Calculated properties

Q: What does r2SCAN meta-GGA give for Ba3YbRu2O9 (P63/mmc)?
A: The intensity reflection coefficient at 450 nm is 19 %, the intensity reflection coefficient at 550 nm is 18 %, the intensity reflection coefficient at 633 nm is 18 % and the intensity reflection coefficient at 650 nm is 18 %.

Task: estimate the r2SCAN meta-GGA result for NbPd2Cu (I4/mmm).
Answer: intensity reflection coefficient at 450 nm 53 %, intensity reflection coefficient at 550 nm 54 %, intensity reflection coefficient at 633 nm 54 % and intensity reflection coefficient at 650 nm 54 %

Q: What does r2SCAN meta-GGA give for Li4Au2InAl (P-4m2)?
A: The intensity reflection coefficient at 450 nm is 67 %, the intensity reflection coefficient at 550 nm is 87 %, the intensity reflection coefficient at 633 nm is 90 % and the intensity reflection coefficient at 650 nm is 90 %.

Task: estimate the r2SCAN meta-GGA result for EuRhAl4Si2 (P4/mmm).
Answer: intensity reflection coefficient at 450 nm 51 %, intensity reflection coefficient at 550 nm 52 %, intensity reflection coefficient at 633 nm 52 % and intensity reflection coefficient at 650 nm 52 %

Q: What does r2SCAN meta-GGA give for MnNi4Au (F-43m)?
A: The intensity reflection coefficient at 450 nm is 54 %, the intensity reflection coefficient at 550 nm is 58 %, the intensity reflection coefficient at 633 nm is 62 % and the intensity reflection coefficient at 650 nm is 63 %.

Q: What does r2SCAN meta-GGA give for La2Pd2SiAs (P-6m2)?
A: The intensity reflection coefficient at 450 nm is 37 %, the intensity reflection coefficient at 550 nm is 31 %, the intensity reflection coefficient at 633 nm is 46 % and the intensity reflection coefficient at 650 nm is 47 %.

Q: What does r2SCAN meta-GGA give for Zr8Sn2C3N3 (P-3m1)?
A: The intensity reflection coefficient at 450 nm is 50 %, the intensity reflection coefficient at 550 nm is 57 %, the intensity reflection coefficient at 633 nm is 58 % and the intensity reflection coefficient at 650 nm is 58 %.

Task: estimate the r2SCAN+rVV10 result for AuSnTe4 (P2/m).
Answer: intensity reflection coefficient at 450 nm 38 %, intensity reflection coefficient at 550 nm 40 %, intensity reflection coefficient at 633 nm 42 % and intensity reflection coefficient at 650 nm 42 %

Q: What does r2SCAN+rVV10 give for SrPtBi (P-6m2)?
A: The intensity reflection coefficient at 450 nm is 45 %, the intensity reflection coefficient at 550 nm is 37 %, the intensity reflection coefficient at 633 nm is 32 % and the intensity reflection coefficient at 650 nm is 32 %.